Ba2GeTe3 (P-3m1), same cell size and shape as Ba2SnTe3 / r²SCAN0 / calculated Eg 2.52 eV
Co2PS3 (P21) / DFT-r2SCAN / magnetization 0.14 T / P(EF) 100 %